DFT results

| formula | symmetry | system | theory | result |
|---|---|---|---|---|
| orthorhombic SnCrCuS4 | Imma | at T = 600 K | DFT-r2SCAN | frequency below which heat is carried in 100 nm grains (50%) 54 cm-1; frequency below which heat is carried in 100 nm grains (90%) 143 cm-1 |
| Ti2GeO6 | Ibam | - | GW (G0W0@r2SCAN) | calculated band gap 6.69 eV |
| rhombohedral HgCs4P2 | R-3m | - | r2SCAN+rVV10 | net magnetic moment 0.00 μB/atom |
| monoclinic RuTlKCl6 | C2 | - | r2SCAN+rVV10 | electron density of states mass 10 m_e; effective density of conduction states at 300 K 8.5e+20 per cm³; distance to the next conduction band of its spin 0.00 eV; hole mass 5.6 m_e; hole density of states mass 4.7 m_e; effective density of valence states at 300 K 2.6e+20 per cm³ |
| Mg2CdZn2S5 | I-4m2 | (100) surface, 7.8 Å film | DFT-r2SCAN | surface ionization energy 6.33 eV |
| orthorhombic PdVTa4 | Amm2 | +3% uniaxial deformation along [100], cell otherwise fixed | SOGGA | density of states within about 0.2 eV of the Fermi level 0.970 states/eV per atom; energy relative to the unstrained cell 12.65 meV/atom; uniaxial stress, positive in tension 8.128 GPa |
| monoclinic CdAg2GeTe3Se | Cm | - | r2SCAN+rVV10 | bulk modulus 45 GPa |
| Rb2MnI5 | I4mm | - | r2SCAN+SOC | magnetic anisotropy constant 0.67 MJ/m³; magnetic anisotropy energy 1.5 meV per magnetic atom; spin magnetisation 0.13 T |